{"formula": "AuPd14Y", "sg": "P4/mmm", "xc": "r²SCAN", "DOS at EF with SOC [per eV per atom]": 1.28}
{"formula": "Cr2N9H24I3", "sg": "P63/mmc", "xc": "r2SCAN+rVV10", "mean atomic volume [A^3/atom]": 11}
{"formula": "NbMn3O8", "sg": "Cc", "xc": "r2SCAN+U", "niobium electric field gradient (Vzz) [×10²¹ V/m²]": -11.2, "niobium electric field gradient (EFG) asymmetry parameter": 0.10, "magnitude of CQ(Nb) [MHz]": 86.4, "maximum niobium nuclear quadrupole resonance (NQR) frequency [MHz]": 14.4}
{"formula": "C12H12O4", "sg": "C2/m", "xc": "r2SCAN+rVV10", "nearest-neighbour bond length d(C–H) [Å]": 1.09, "nearest-neighbour bond length d(C–O) [Å]": 1.22, "C–C nearest-neighbor distance [Å]": 1.47}